Simulation summary

Task: estimate the SevenNet-0 (machine-learned potential) result for La2In2Ge2O [I4/mmm] (on the lattice of La2Y2Ge2O).
Answer: elastic constant C44 17.63 GPa, Poisson's ratio (Hill average) 0.297, longitudinal speed of sound in a polycrystal 3.549 km/s, transverse speed of sound in a polycrystal 1.906 km/s and elastic Debye temperature 217.5 K

Task: estimate the r²SCAN result for wurtzite-derived Mg2N3Sb [Cmc21, No. 36].
Answer: largest Pockels coefficient 1.96 pm/V, largest n3r 23.8 pm/V and largest n3r over the permittivity along the field 2.30 pm/V